At the PET-OMat-S (machine-learned potential) level, PrZnSbO (P4/nmm) shows a unit cell volume (Z = 2) of 170.7 Å³.
According to EAM (force field), W3Ag (Immm) (remark: doubtful: it relaxed to a cell whose proportions differ from the given one's by over 8%) has a conventional cell volume of 132.9 Å³ and a number of formula units Z of 2.
According to PBE, HfSnO4 (R-3m) has a volume of the conventional unit cell (hexagonal axes) of 406.9 Å³ and a number of formula units Z of 6.
At the MACE-MPA-0 (machine-learned potential) level, Ca2ZrPbO6 (P4/mmm) shows a unit cell volume (Z = 1) of 148.2 Å³ and a volume per atom of 14.82 Å³.
At the PET-MAD-S 1.6 (machine-learned potential) level, Cs2SCl2Br4 (I4/mmm) shows a cell volume of 599.8 Å³, a number of atoms in the cell of 18 and a volume per atom of 33.32 Å³.
According to PET-OMAD-S (machine-learned potential), Y2Zn2In (P4/mbm) has a cell volume of 218.9 Å³ and a number of formula units Z of 2.
At the r²SCAN level, CoNi4In (F-43m) shows a conventional cell volume of 296.6 Å³, a number of formula units Z of 4 and a volume per atom of 12.36 Å³.
At the PET-OMAD-S (machine-learned potential) level, LaLuAl2O6 (R32) shows a unit cell volume (hexagonal axes) of 317.1 Å³ and a number of atoms in the cell of 30.